{"formula": "SrGa", "sg": "Cmcm", "xc": "r²SCAN", "spectral reflectance R(λ) at 450 nm [%]": 41, "spectral reflectance R(λ) at 550 nm [%]": 44, "spectral reflectance R(λ) at 633 nm [%]": 42, "spectral reflectance R(λ) at 650 nm [%]": 43}
{"formula": "MgCdTe2", "sg": "P4/mmm", "case": "1 + 1 superlattice", "xc": "GGA-PBEsol", "volume [Å³ per atom]": 26.4}
{"formula": "IrPd", "sg": "I41/amd", "case": "on the lattice of IrNi", "xc": "DFT-LDA", "D(E) averaged from about 0.2 eV below to about 0.2 eV above E_F [states/eV per atom]": 0.839, "mean Fermi velocity ⟨v_F⟩ [10⁵ m/s]": 5.132}
{"formula": "BaSrNI", "sg": "R-3m", "xc": "r2SCAN+rVV10", "theoretical min. direct gap (incl. SOC) [eV]": 1.70}